Formula; Symmetry; Case; Functional; Remark; Energy of defect formation with the Fermi level at the gap centre [eV]
Pr2MoB2O9; P-1, #2; boron vacancy defect (VB), 2i site at (0.24, 0.75, 0.84), under the growth conditions most favorable for the defect; r2SCAN with HSE06 band edges; further charges may be stable; 3.63